First-principles data

## Pm4O5Se (P-3m1)
r2SCAN meta-GGA results
cell volume: 168.9 Å³
number of atoms in the cell: 10

## NbSi4C2Ge3 (Imm2)
MACE-MPA-0 (machine-learned potential) results
unit cell volume (20 atoms): 328.3 Å³
volume per atom: 16.42 Å³

## BaKAs (F-43m)
DFT (PBEsol) results
conventional cell volume: 458.6 Å³
number of formula units Z: 4
volume per atom: 38.21 Å³

## Al
LAK results
unit cell volume: 63.27 Å³
number of atoms in the cell: 4
volume per atom: 15.82 Å³

## TaNbO5 (P21/c)
r2SCAN meta-GGA results
cell volume V (56 atoms): 990.6 Å³
volume per atom: 17.69 Å³

## Li2MnO2 (Fdd2)
r2SCAN meta-GGA results
conventional cell volume (Z = 8): 402.8 Å³

## AgGd3SiS7 (P63)
r2SCAN meta-GGA results
unit-cell volume (24 atoms): 505.4 Å³
volume per atom: 21.06 Å³

## Ir5CoMg2B2 (P4/mbm)
r2SCAN meta-GGA results
unit-cell volume (Z = 2): 255.6 Å³

## Heusler SnCoCu2
r2SCAN meta-GGA results
remark: doubtful: the run may have ended in a false, metastable or unconverged electronic or spin state
unit cell volume: 218.5 Å³
number of formula units Z: 4

## Bi6Te5Se (P3m1)
GFN1-xTB (tight binding) results
volume of the conventional unit cell: 361.0 Å³
number of formula units Z: 1
volume per atom: 30.08 Å³

## SnAgNi2 (Fm-3m)
SevenNet-l3i5 (machine-learned potential) results
unit cell volume (16 atoms): 238.2 Å³

## Fe3Ca5O10 (P4/mmm)
r2SCAN meta-GGA results
unit cell volume (Z = 1): 218.3 Å³
volume per atom: 12.13 Å³

## ZrSi4C3Ge2 (P3m1)
rVV10 results
volume of the conventional unit cell (Z = 1): 151.6 Å³

## Hg3SnSTe3 (P3m1)
r2SCAN meta-GGA results
volume of the unit cell (8 atoms): 272.3 Å³
volume per atom: 34.04 Å³

## Al4SrBaGe4 (Cmmm)
r2SCAN meta-GGA results
remark: doubtful: it relaxed to a cell whose proportions differ from the given one's by over 8%
cell volume V: 461.8 Å³
number of atoms in the cell: 20

## LuAsO4 (I41/amd)
DFT (PBEsol) results
volume of the unit cell: 304.0 Å³
number of formula units Z: 4